When LiClO4·3H2O in P63mc is calculated with r2SCAN and r2SCAN+rVV10, the highest longitudinal-optic (LO) polar mode frequency is 3753 1/cm.